Simulation summary

| crystal | symmetry | theory | result |
|---|---|---|---|
| OSr₂Te | P4/nmm, tetragonal | GGA-PBEsol | wavenumber of the lowest-lying optical phonon at the Brillouin zone centre (negative if imaginary) 47.62 1/cm; linear CTE α_avg (300 K) 13.90 10⁻⁶/K; α_⊥c(300 K) 13.98 10⁻⁶/K; linear expansion coefficient α_∥c at 300 K 13.75 10⁻⁶/K; Grüneisen γ(300 K) 1.342; isobaric heat capacity at 300 K 94.76 J/(mol K) |
| B₂Co₂Y | I4/mmm, tetragonal | r²SCAN | E_hull 0.0 meV per atom; cohesive energy 5.72 eV atom⁻¹; DOS at E_F 0.30 per eV per atom; bare electronic specific heat coefficient γ 3.50 mJ/(mol K²); density 6.45 g/cc |
| AlGaN₂ | R3m, rhombohedral | GGA-PBEsol | entropy (298.15 K) 52.44 J/(mol K) |
| Ga₅Ru₂Sr | Immm, orthorhombic | PBEsol+DMFT | γ 10.384 mJ/(mol K²) |